## CuPdRh2O6 (space group Cmmm)
r2SCAN+U results
permittivity at 633 nm (ε1): 9.1
permittivity at 633 nm (ε2): 5.8

## cobalt mercury tetraselenocyanate (space group I-4, No. 82)
r²SCAN results
hole mass (in the ab plane): 5.5 m_e
hole mass (along c): 3.4 m_e

## Zr4Rh2N (space group Fd-3m, No. 227)
r²SCAN results
volume: 17.0 Å³/atom

## HfZrMoRh (space group P4mm, No. 99)
r²SCAN results
states at Fermi level with spin-orbit coupling: 0.80 per eV per atom

## Y2MgHfO6 (space group P21/c, No. 14)
HSE06 results
electronic permittivity: 3.84
refractive index: 1.96
birefringence: 0.049
reflectance below the gap: 0.105
electronic polarisability: 14.1 Å³ per formula unit

## CaNi2Ge (space group Pmmn, No. 59)
r²SCAN results
width of hyperbolic range: 0.24 eV
mean interband ε2 from 800 to 2500 nm: 21

## Fr2AgBiCl6 (space group Fm-3m, No. 225)
r2SCAN+rVV10 results
band centre from the valence band top (filled shells, Cl 3p): -2.83 eV

## La3AgO (space group Cmcm, No. 63)
r²SCAN results
formation energy: -1.30 eV/atom

## Rb2Mg5As4 (space group Cmcm, No. 63), vanadium incorporated on the Mg sublattice, site 8f at 0 0.36 0.61
r2SCAN+rVV10 with HSE06 band edges results
zero phonon line (electron capture at charge +1): 1.34 eV
relaxation energy (electron capture at charge +1): 0.27 eV
mean phonon energy (electron capture at charge +1): 29 meV
lower bound on the Huang Rhys factor (electron capture at charge +1): 9.4
classical barrier to nonradiative capture (electron capture at charge +1): 1.07 eV
emission peak if radiative (electron capture at charge +1): 1.07 eV

## Ru7IrO16 (space group Immm, No. 71), O vacancy diffusion, path: the easiest that leads in all three directions
r2SCAN on a learned potential's paths results
migration barrier in all three directions: 1.75 eV

## NiRhIn2 (space group P4/mmm, No. 123)
r²SCAN results
unscreened plasma energy of free electrons: 5.26 eV
least unscreened plasma energy over polarisations: 5.10 eV
lowest plasmon: 12.05 eV
plasmonic quality −ε1/ε2 at 633 nm: 0.10
sunlight absorbed by an opaque piece: 43 %
daylight through a 10 nm film: 38 %

## NH4FePO4·H2O (space group Pc, No. 7)
r2SCAN+U+rVV10 results
mean Bader charge (N): -1.21 e
mean Bader charge (H): 0.55 e
mean Bader charge (Fe): 1.52 e
mean Bader charge (P): 3.86 e
mean Bader charge (O): -1.49 e

## CaAu2Al (space group Pnma, No. 62)
r²SCAN results
density: 9.36 g/cm³
energy above competing phases: 7 meV/atom
cohesive energy: 3.87 eV/atom
states at Fermi level: 0.32 per eV per atom

## Zr2PdAu (space group P4/mmm), neutral Au vacancy, 32-atom cell, from the pure elements
PBEsol results
formation energy: 2.50 eV

## Bi6AtO12 (space group R-3)
r2SCAN+rVV10 results
energy above hull: 42 meV/atom
density: 9.10 g/cm³
formation energy with spin-orbit coupling: -0.957 eV/atom

## Y6Ni2Au (space group Immm, No. 71)
r²SCAN results
states at the Fermi level per eV per atom of its element (Y 4d): 1.04
states at the Fermi level per eV per atom of its element (Ni 3d): 0.33
states at the Fermi level per eV per atom of its element (Au 5d): 0.12